DFT results

crystal & space group & case & method & remark & result \\
\hline
SrMg$_{2}$Au$_{2}$Ge$_{2}$ & No. 166 & - & r2SCAN meta-GGA & - & interband imaginary permittivity ε″ at 0.5 eV 14; interband imaginary permittivity ε″ at 0.75 eV 18; interband imaginary permittivity ε″ at 1 eV 17; interband imaginary permittivity ε″ at 1.25 eV 15; interband imaginary permittivity ε″ at 1.5 eV 12; interband imaginary permittivity ε″ at 2 eV 10 \\
FeN & F-43m & at 300 K & r2SCAN meta-GGA & These force constants put the top of the spectrum at 581 cm⁻¹, where frozen waves give 616, so the fit is doubtful & cubic force at classical thermal amplitudes (% of harmonic) 19; 4ph percentage of the scattering rate of heat-carrying modes 20; percentage contribution of tunneling to thermal conductivity 0.00 \\
La$_{3}$MoO$_{6}$ & No. 148 & T = 600 K & r2SCAN+U & - & phonon frequency at 50% of cumulative κ$_{lat}$ (grain size 100 nm) 53 cm^-1; phonon frequency at 90% of cumulative κ$_{lat}$ (grain size 100 nm) 148 cm^-1 \\
Pm-3m HoMg(110) on R-3c IrF3(01-12) & - & - & r2SCAN+rVV10 & - & shortest nearest-neighbor distance across the interface 1.95 angstrom; interface dipole -3.52 eV \\
cesium aluminum sulfate & No. 164 & hole-type charge carriers & HSE06 + spin-orbit coupling & - & Seebeck coefficient at 900 K and a carrier concentration of 1e+18 cm⁻³ 860 μV/K; Seebeck coefficient at 900 K and a carrier concentration of 1e+19 cm⁻³ 662 μV/K; Seebeck coefficient at 900 K and a carrier concentration of 1e+20 cm⁻³ 464 μV/K; Seebeck coefficient at 900 K and a carrier concentration of 1e+21 cm⁻³ 263 μV/K \\
Y$_{2}$CuIn$_{3}$ & No. 156 & - & r2SCAN meta-GGA & - & copper electric field gradient (V$_{zz}$) 0.74 ×10²¹ V/m²; asymmetry parameter of the electric field gradient at Cu 0.00; Cu quadrupolar coupling magnitude 3.95 MHz; Cu NQR frequency ν$_{NQR}$ (highest line) 1.97 MHz \\
NiCuSi & No. 194 & - & r2SCAN meta-GGA & - & spectral bandwidth of optical hyperbolicity 0.00 eV; C* (CIE L*C*h) 5; CIE 1976 lightness (L*) 77; a* (redness/greenness) -4; yellowness (b*) 2; lowest principal plasma energy 5.95 eV \\
Na$_{2}$SiN$_{2}$ & No. 12 & - & HSE06 hybrid DFT & doubtful & calculated VBM–CBM gap 1.2 eV \\